Computed values

Formula & Method & Remark & Result \\
\hline
cubic GaP(110)/cubic GaAs(110) junction & r2SCAN+rVV10 & this method missed its lab check & CBO (GaP − GaAs) 0.32 eV \\
I-42d ZnSnSb2(101) on I-42d AgAlTe2(101), fit 2 & r2SCAN+rVV10 with HSE06 band edges & this method missed its lab check & CBO (ZnSnSb2 − AgAlTe2) -1.07 eV \\